Computed values

| compound | symmetry | system | functional | remark | result |
|---|---|---|---|---|---|
| BaMn3(BO3)4 | R32 | - | r2SCAN+U | - | DOS(EF) 0.14 per eV per atom |
| Y4Mg | R-3m | - | r²SCAN | - | E_form 0.03 eV per atom |
| MgSnGe2Se4 | P-4m2 | - | r2SCAN+rVV10 | - | E_form -0.51 eV per atom |
| manganese(II) nitride | I4/mmm | Ag-on-Mn substitution (5-fold site), 1 in 24 | r²SCAN | - | density of states within about 0.4 eV of the Fermi energy 0.281 states/eV per atom; spin polarization near the Fermi level 2.28 %; total spin moment per cell 4.937 μB; highest spin moment of any atom 3.721 μB |
| LaVO4 | I41/a | - | r²SCAN | - | frequency of the most intense IR-active phonon 754 1/cm; intensity of the strongest infrared line 3510 km/mol; infrared intensity sum 6527 km/mol; highest infrared-active longitudinal optical mode frequency 913 1/cm |
| Pd2Ag3Au4 | C2/m | - | r²SCAN | - | Drude plasma frequency 5.82 eV; Fermi velocity vF (rms) 9.14 ×10⁵ m/s; ρλ 14.1 ×10⁻¹⁶ Ω m²; lowest free-carrier plasma energy 5.62 eV; largest principal plasma frequency 6.14 eV; ρλ product along the best axis 13.1 ×10⁻¹⁶ Ω m² |
| Tl2HSBr | P21/m | -1% uniaxial strain along [100] | GGA-PBEsol | - | lowest q = 0 optical phonon frequency ν_opt (minus sign if imaginary) 25.29 1/cm; average ε∞ 7.178; n∞ (orientational average) 2.679 |
| ZrNbMoP3 | R3 | - | PBEsol+DMFT | - | computed energy gap 0.00 eV |
| MgHfO3 | R3c | - | r²SCAN | - | hole Fröhlich parameter αh 4.99; Eb (hole polaron) 433 meV; polaron-renormalized hole effective mass 15 m₀; average LO phonon energy 81 meV |
| Ti3Mn4P4 | Immm | - | r²SCAN | - | Ti 3d orbital occupancy per atom 3.0; barycentre of the filled part of the Ti 3d band referenced to the Fermi energy -2.30 eV; Mn 3d orbital occupancy per atom 5.9; barycentre of the filled part of the Mn 3d band referenced to the Fermi energy -2.43 eV; P 3p orbital occupancy per atom 3.8; barycentre of the filled part of the P 3p band referenced to the Fermi energy -4.93 eV |
| KFeZrSe3 | P21/m | - | r2SCAN+rVV10 | - | distance to the convex hull 0.0 meV per atom; E_coh per atom 4.58 eV per atom; density ρ 4.72 g/cm^3 |
| Ni6InGaN | P4/nmm | - | LAK | - | density of states within about 0.4 eV of the Fermi energy 0.564 states/eV per atom |
| In0.754Al0.246P | F-43m | random alloy | HSE | - | energy of the lowest conduction state at X above the VBM 2.34 eV |
| SrNiC2 | Amm2 | - | r2SCAN + SOC | The undoped crystal's own electrons and holes change the coefficient by 10 μV/K or more up to 10¹⁹ per cm³ at 300 K, up to 10²⁰ at 600 K and up to 10²¹ at 900 K, and the second set's often at heavier doping and lower temperature too. Those values, of which some even have their sign reversed, hang on the gap, and on giving electrons and holes the same relaxation time. r2SCAN usually makes a gap too narrow. HSE06 gives these bands a gap of 0.51 eV | Seebeck coefficient at zero doping and 300 K with 1/τ(E) ∝ DOS(E) 60 μV K⁻¹; Seebeck coefficient at zero doping and 600 K with 1/τ(E) ∝ DOS(E) -1 μV K⁻¹; Seebeck coefficient at zero doping and 900 K with 1/τ(E) ∝ DOS(E) -34 μV K⁻¹ |
| Al2MoO6 | P42/mnm | at 300 K | r²SCAN | - | cutoff frequency for 50% of the phonon heat transport 107 1/cm; cutoff frequency for 90% of the phonon heat transport 283 1/cm |
| CaY2ZrAs4 | P2/m | - | r²SCAN | - | modulus of the zirconium nuclear quadrupole coupling e²Qq/h 13.5 MHz; position of the highest-frequency peak in the zirconium NQR spectrum 4.00 MHz |
| Rb2(OH)Br | P21/m | Br on O's site | r2SCAN+rVV10 with HSE06 band edges | - | E(+/0) - E_VBM 3.25 eV; E_CBM - E(+/0) 1.80 eV; E(0/−) - E_VBM 3.67 eV; E_CBM - E(0/−) 1.37 eV |
| spinel ZnIn2O4 | Fd-3m | - | r2SCAN0 | - | mean atomic volume 12.4 A^3/atom |
| Ta2AuAl | Pmmm | - | r²SCAN | - | average Bader volume of Ta 17.1 Å³; average Bader volume of Au 22.2 Å³; average Bader volume of Al 11.1 Å³ |
| Ti5Rh3 | Im-3m | - | r²SCAN | - | 3d-projected local density of states at the Fermi level per eV per titanium atom 1.28; 4d-projected local density of states at the Fermi level per eV per rhodium atom 0.61 |
| La3Ga2Si3 | Cmcm | - | r²SCAN | - | Drude plasma frequency 2.22 eV; Fermi velocity vF (rms) 3.16 ×10⁵ m/s; ρλ 34.9 ×10⁻¹⁶ Ω m²; lowest free-carrier plasma energy 1.90 eV; largest principal plasma frequency 2.48 eV; ρλ product along the best axis 28.5 ×10⁻¹⁶ Ω m² |
| Zr6RuZn | I4/mmm | - | r²SCAN | - | modulus of the zinc nuclear quadrupole coupling e²Qq/h 8.60 MHz; position of the highest-frequency peak in the zinc NQR spectrum 2.58 MHz |
| Sr2Pd3PtGe4 | P-4m2 | - | r²SCAN | - | strontium electric field gradient (Vzz) 0.75 ×10²¹ V/m²; Sr quadrupolar asymmetry parameter ηQ 0.92; modulus of the strontium nuclear quadrupole coupling e²Qq/h 5.56 MHz; position of the highest-frequency peak in the strontium NQR spectrum 0.861 MHz |
| YbNiB4 | Pbam | - | r²SCAN | - | DOS(EF) 0.34 per eV per atom |
| nickel orthotellurate | R3 | at 600 K | r2SCAN+U | - | κ_lat 5.9 W/mK; κL (isotopically pure) 5.9 W/mK; lattice thermal conductivity including grain-boundary scattering (100 nm grains) 4.2 W/mK; lattice contribution to the thermal diffusivity 1.6 mm²/s; isochoric heat capacity per unit volume 3.67 MJ/(m³ K); mode-heat-capacity-weighted average anharmonic linewidth as a percentage of frequency 2.8 |
| Sr2CuGe2Si | Fmmm | - | r²SCAN | - | ratio of absorption cross-section to particle volume for a small sphere suspended in water at wavelengths of 400 to 700 nm 11 μm²/μm³; ratio of absorption cross-section to particle volume for a small sphere suspended in water at wavelengths of 700 to 1350 nm 5.6 μm²/μm³ |
| GaAl4As5 | I-4m2 | - | HSE | - | computed energy gap 2.07 eV |
| non-crystalline Ge22Sb9Te45Se24 | - | - | r2SCAN+rVV10 | a learned potential made the glass; this method failed its lab check; its conductivities tend to be low | κ at 300 K in the Allen-Feldman model 0.140 W/mK; Dth at 300 K 0.116 mm²/s |
| MoRh2Zn | P4/mmm | - | HISS | - | computed energy gap 0.00 eV |
| DyZrSb | I4/mmm | - | r2SCAN+rVV10 | - | mean atomic volume 24.9 A^3/atom |
| TaRhB2 | Pnma | - | r²SCAN | - | real part of the relative permittivity at 633 nm 0.98; imaginary part of the dielectric constant at a wavelength of 633 nm 29 |
| Ba2YCu2CoO7 | Pmmm | - | r²SCAN | - | magnetic moment per atom 0.00 μB/atom |